When BiMgIrO6 (P-31c, #163) is calculated with DFT (r2SCAN), the cell volume per atom is 12.0 A^3/atom.
When Mg14CdZnO16 (P4/mmm, #123) is calculated with r2SCANh, the calculated E_gap is 4.55 eV.
We ran DFT (r2SCAN) on KIO2F2 (Pca21) and found that its stiffness coefficient c11 is 39.2 GPa, its stiffness coefficient c12 is 18.9 GPa, its stiffness coefficient c13 is 7.3 GPa, its stiffness coefficient c22 is 34.5 GPa, its stiffness coefficient c23 is 25.2 GPa and its stiffness coefficient c33 is 36.9 GPa.
We ran hybrid DFT (HSE06) on In substituting for Si (site 5 of 5) in CaSi2O5 (P-1) (1 in 8) and found that its substitutional energy is 7.24 eV.
We ran r2SCAN+U+rVV10 on TlCdFeCl5 (C2/c, #15) and found that its out-of-plane (⊥ ab) electron effective mass m* is 23 m_e and its a-axis electron effective mass is 48 m_e.
When Ca2CrSbO6 (P21/c) (at 600 K) is calculated with r2SCAN+U, the phonon frequency at 50% of cumulative κ_lat (grain size 100 nm) is 92 cm-1 and the phonon frequency at 90% of cumulative κ_lat (grain size 100 nm) is 293 cm-1.
When PdInSb (F-43m) is calculated with r2SCAN+rVV10, the calculated E_gap is 0.00 eV.
We ran HSE06 + spin-orbit coupling on ScRhSi2 (Pnma, #62) and found that its Seebeck coefficient along c at zero doping and T = 300 K is 2 μV/K, its Seebeck coefficient along c at zero doping and T = 600 K is 3 μV/K and its Seebeck coefficient along c at zero doping and T = 900 K is 2 μV/K.
When a neutral cobalt-on-iridium antisite defect (Co_Ir) (site 2 of 3) in WIr2Co (Amm2, #38) (32-atom cell) is calculated with DFT-PBEsol, the mean outward NN displacement Δr around the defect is -0.029 Å and the maximum host-atom displacement is 0.042 Å.
When HoAuSn(110) with a BAs(110) overlayer is calculated with r2SCAN+rVV10, the work of separation W_sep is 1.67 J/m^2, the shortest interatomic distance across the interface is 2.45 Å and the interface dipole barrier is 0.88 eV.
We ran DFT (r2SCAN) on Co2NiBeSi4 (R-3m, #166) and found that its magnetization M is 0.00 μB/atom.
When K2TlScBr6 (R3, #146) is calculated with hybrid DFT (HSE06), the calculated minimum direct energy gap is 4.07 eV, the calculated band gap in the presence of spin-orbit coupling is 3.86 eV and the calculated direct gap Eg,dir with spin-orbit coupling included is 3.93 eV.
When Hf3Ga3Al2 (Pmmm, #47) is calculated with hybrid DFT (HSE06), the bulk modulus B0 is 111 GPa.
When Ta4Co3 (P6/mmm) is calculated with DFT (r2SCAN), the Ta 5d orbital occupancy per atom is 4.1, the DOS-weighted average of E − EF over occupied Ta 5d states is -2.43 eV, the Co 3d orbital occupancy per atom is 7.7 and the DOS-weighted average of E − EF over occupied Co 3d states is -2.43 eV.
When SiBiSe3 (R-3, #148) is calculated with r2SCAN+rVV10, the electron effective mass m* is 0.19 m_e.
We ran r2SCAN+rVV10 on Ba2PtS3 (Immm) and found that its average interband contribution to Im(ε) in the 800–2500 nm range is 1.2.
When N on O's site in Ba3Y2O6 (I4/mmm) (site 4e at 0 0 0.3, in the growth that favours it most) is calculated with r2SCAN with HSE06 band edges (remark: further charges may be stable), the defect formation energy of the 0 charge state for EF at the valence band edge is 1.78 eV and the defect formation energy of the -1 charge state for EF at the valence band edge is 3.59 eV.
When BaLaGaO4 (P212121) (at 600 K) is calculated with DFT (r2SCAN), the phonon frequency at 50% of cumulative κ_lat (grain size 100 nm) is 48 cm-1 and the phonon frequency at 90% of cumulative κ_lat (grain size 100 nm) is 214 cm-1.
When KYMnS3 (Cmcm, #63) is calculated with r2SCAN+rVV10, the energy above the convex hull is 38 meV atom⁻¹, the atomisation energy per atom is 4.79 eV atom⁻¹ and the theoretical density is 3.15 g/cm^3.
When Al5PBi2Sb2 (R3m, #160) is calculated with HSE12s, the cell volume per atom is 28.3 A^3/atom.
We ran DFT (r2SCAN) on KTP-type TlTiO(PO4) and found that its ΔEf is -2.57 eV atom⁻¹.
When HfW2(111) with a Pt(111) overlayer is calculated with r2SCAN+rVV10, the work of separation W_sep is 5.98 J/m^2, the shortest interatomic distance across the interface is 2.70 Å and the contact potential difference Φ(Pt) − Φ(HfW2) is 0.683 eV.
When TiTa5C6 (C2/m, #12) is calculated with DFT (r2SCAN), the wavelength at the reflectance minimum is 440 nm and the R at the reflectance dip is 30 %.
We ran DFT (r2SCAN) on V4FeGaC2 (P-6m2, #187) and found that its EFG Vzz (Fe) is -8.98 ×10²¹ V/m², its EFG asymmetry parameter η at the Fe site is 0.00, its EFG Vzz (Ga) is -12.4 ×10²¹ V/m², its EFG asymmetry parameter η at the Ga site is 0.00, its magnitude of the Ga quadrupole coupling constant is 51.1 MHz and its maximum gallium nuclear quadrupole resonance (NQR) frequency is 25.5 MHz.
When Ba2NF (R-3m) is calculated with DFT (r2SCAN), the theoretical density is 5.46 g/cm^3 and the signed distance to the hull of all other phases (positive above) is -6 meV atom⁻¹.
We ran r2SCAN+rVV10 with HSE06 band edges on a NdCd(100)/SnO(001) stack (remark: this method failed a lab check: a barrier's change between two metals on one substrate; 4f levels left out) and found that its φBn is -0.06 eV and its φBp is 0.30 eV.
We ran r2SCAN+U+rVV10 on MgNiCo5O12 (P1, #1) and found that its minimum Co–O interatomic distance is 1.83 Å, its minimum Ni–O interatomic distance is 1.84 Å and its minimum Mg–O interatomic distance is 2.09 Å.
When Hf2Co2Al (Cmmm, #65) is calculated with DFT (r2SCAN), the unsigned on-site spin magnetic moment (Co, w/ SOC) is 0.82 μ_B.
We ran r2SCAN + spin-orbit coupling on holes in K2S5 (P2_12_12_1, #19) and found that its thermoelectric power (TEP) at 900 K with doping of 1e+18 per cubic centimetre is 769 μV/K, its thermoelectric power (TEP) at 900 K with doping of 1e+19 per cubic centimetre is 570 μV/K, its thermoelectric power (TEP) at 900 K with doping of 1e+20 per cubic centimetre is 372 μV/K and its thermoelectric power (TEP) at 900 K with doping of 1e+21 per cubic centimetre is 179 μV/K.
We ran r2SCAN+rVV10 on C10H8ClN3O4 (P2_1, #4) and found that its mean Bader effective charge QB of C is 0.41 e, its mean Bader effective charge QB of H is 0.25 e, its mean Bader effective charge QB of O is -0.88 e, its mean Bader effective charge QB of N is -0.79 e and its mean Bader effective charge QB of Cl is -0.22 e.
We ran r2SCAN, against HSE06's band edges on hydrogen at an interstitial site (H_i) in KBa5(BO3)3Te (I4/mcm, #140) and found that its EC − ED is 1.79 eV, its acceptor ionization energy is 0.38 eV, its ionization energy of the deepest defect level, measured from the nearer band edge is 0.38 eV and its formation energy of interstitial H⁺ with the Fermi level at the valence band maximum is 0.98 eV.
We ran DFT (r2SCAN) on AgTeO4 (P21/c) (at 600 K) and found that its cutoff frequency for 50% of the phonon heat transport is 71 cm-1 and its cutoff frequency for 90% of the phonon heat transport is 180 cm-1.